Calculated properties

Pb2Ti3O8 (C2/m)
functional: r²SCAN, of the electrons alone, at long wavelengths
birefringence: 0.129
refractive index: 2.391

Ca3Fe2Si3O12 (Ia-3d)
functional: r²SCAN+U
field gradient Vzz (Si): -1.57 ×10²¹ V/m²
field gradient's asymmetry (Si): 0.00
field gradient Vzz (O): 6.49 ×10²¹ V/m²
field gradient's asymmetry (O): 0.45
quadrupole coupling size (O): 4.02 MHz
highest NQR line (O): 1.16 MHz